Computed values

B20 MnSi (110) surface; GGA-PBEsol; surface formation energy 2.58 J/m2